Compound & Symmetry & Theory & Result \\
\hline
BaZrPd2Sb2 & P-3m1 & MS-PBEl & conventional cell volume (6 atoms) 148.8 Å³; volume per atom 24.80 Å³ \\
tetragonal HfTa2Mo3C6 & P4/mmm & r2SCAN+D3(BJ)-ATM & conventional cell volume (12 atoms) 130.4 Å³; volume per atom 10.86 Å³ \\